Computed values

| formula | space group | method | K0 [GPa] |
|---|---|---|---|
| Ba2LaAuO6 | Fm-3m | DFT-r2SCAN | 130 |
| Nb4C2SbAs | P-6m2 | DFT-r2SCAN | 196 |